First-principles data

r2SCAN+rVV10 gives glassy (TiO2)0.667(HfO2)0.258(Lu2O3)0.075 (remark: a learned potential made the glass) a density d of 6.26 g/cm3.
HSE06 + SOC predicts that In2Ga3As3S3 (Pmm2) has an undoped Seebeck coefficient at 900 K of -521 μV/K.
HSE06 predicts that Se-site F (F_Se) in AgIn2PSe2 (I-4m2, no. 119) has an E(+/0) - E_VBM of 0.85 eV and an E_CBM - E(+/0) of 0.01 eV.
HISS predicts that CdY2Ag (P4/mmm, no. 123) (+2.4% biaxial strain in the (001) plane, other dimensions held) has a lowest zone-center optical phonon frequency (negative if imaginary) of 64.82 cm⁻¹.
HSE06 + SOC gives the InxAl1−xAs (x = 0.0625)/AlxGa1−xAs (x = 0.5625) heterojunction on a (001) GaAs substrate an Ec(Al0.5625Ga0.4375As) - Ec(In0.0625Al0.9375As) of 0.215 eV, an Ev(In0.0625Al0.9375As) - Ev(Al0.5625Ga0.4375As) of -0.182 eV, a calculated Eg(In0.0625Al0.9375As) of 1.923 eV and a calculated Eg(Al0.5625Ga0.4375As) of 1.956 eV.
HSE06 predicts that Cu-site Mg (Mg_Cu) in Cu2Al2Se3S (C2, no. 5) (remark: further charges may be stable) has an E(+/-) - E_VBM of 2.37 eV and an E_CBM - E(+/-) of 0.09 eV.
r2SCAN+U predicts that SrMnTeO6 (P312, no. 149) (at 600 K) has a phonon thermal conductivity of 4.9 W m-1 K-1, a phonon thermal conductivity of the isotopically pure crystal of 5.0 W m-1 K-1, a polycrystalline lattice thermal conductivity (100 nm grain size) of 3.9 W m-1 K-1, a lattice contribution to the thermal diffusivity of 1.8 mm²/s, a volumetric heat capacity at constant volume of 2.80 MJ/(m³ K) and a heat-capacity-weighted anharmonic linewidth (% of frequency) of 2.0.
r2SCAN predicts that La8Ga2Si (C2/m, no. 12) has a DOS at EF of 0.92 per eV per atom.
r2SCAN+rVV10 gives CH3Cl3Te (P21/c) an elastic constant C46 of -1.8 GPa.
r2SCAN gives Sr5CaAl2O8F2 (Fmm2, no. 42) (remark: signs depend on the cell's orientation) a r42^el of 0.03 pm/V, a r23^el of 0.03 pm/V, a r51^el of 0.00 pm/V, a r33^el of -0.05 pm/V and a r13^el of 0.00 pm/V.
r2SCAN gives Ti2MoGe (P4/mmm) a Ti 3d orbital occupancy per atom of 2.9, an occupied Ti 3d band center relative to the Fermi level of -1.87 eV, a Mo 4d orbital occupancy per atom of 5.4, an occupied Mo 4d band center relative to the Fermi level of -2.01 eV, a Ge 4s orbital occupancy per atom of 1.4 and an occupied Ge 4s band center relative to the Fermi level of -9.43 eV.
r2SCAN with HSE06 band edges gives the O vacancy (V_O) in Ruddlesden-Popper Sr2TiO4 (I4/mmm, no. 139) (site 4e at 0 0 0.16, in the growth that favours it most) a defect formation energy of the +2 charge state for EF at the valence band edge of -6.38 eV.